Computed values

LaI₂ (I4/mmm) by r²SCAN+rVV10 → conventional cell volume 216.9 Å³, number of atoms in the cell 6
ZrBa₂GeO₆ (Amm2) by MACE-MPA-0 (machine-learned potential) → conventional cell volume (20 atoms) 290.4 Å³, volume per atom 14.52 Å³
NbTeS₄ (Cmc2₁) by vdW-DF3-opt2 → volume of the conventional unit cell 550.8 Å³, number of atoms in the cell 24
HgInNaEu (P4/nmm) by GGA-PBE → unit cell volume 225.3 Å³, number of atoms in the cell 8